According to DFT-r2SCAN, Sc6MgRh5 in No. 71 has a ρλ figure of merit along the worst transport axis of 19.6 ×10⁻¹⁶ Ω m².

At the DFT-r2SCAN level, Ni6RhPt3 in P21/m shows a ρλ figure of merit along the worst transport axis of 11.1 ×10⁻¹⁶ Ω m² and a spin polarization of the current of 62 %.

According to DFT-r2SCAN, Pd2GeSi in No. 26 has a ρλ figure of merit along the worst transport axis of 18.9 ×10⁻¹⁶ Ω m².

According to DFT-r2SCAN, Ca4Rh2Ag in I4/mmm has a ρλ figure of merit along the worst transport axis of 20.1 ×10⁻¹⁶ Ω m².

At the DFT-r2SCAN level, YIrAs in No. 189 shows a ρλ figure of merit along the worst transport axis of 65.4 ×10⁻¹⁶ Ω m².

At the r2SCAN+rVV10 level, Y6Se3S2 in R-3m shows a ρλ figure of merit along the worst transport axis of 55.4 ×10⁻¹⁶ Ω m².

At the DFT-r2SCAN level, Sc2Pt6Al15 in No. 63 shows a ρλ figure of merit along the worst transport axis of 39.2 ×10⁻¹⁶ Ω m².

According to DFT-r2SCAN, Ni6Ge2Sb in No. 189 has a ρλ figure of merit along the worst transport axis of 17.0 ×10⁻¹⁶ Ω m².

According to DFT-r2SCAN, Y3Au4Zn4 in No. 71 has a ρλ figure of merit along the worst transport axis of 23.2 ×10⁻¹⁶ Ω m².

At the DFT-r2SCAN level, Zr2Ti4Ga3N3 in No. 15 shows a ρλ figure of merit along the worst transport axis of 36.7 ×10⁻¹⁶ Ω m².

According to r2SCAN+rVV10, BaRh2Sb in R-3m has a ρλ figure of merit along the worst transport axis of 75.1 ×10⁻¹⁶ Ω m².

At the DFT-r2SCAN level, Au14ZnIn in No. 123 shows a ρλ figure of merit along the worst transport axis of 10.9 ×10⁻¹⁶ Ω m².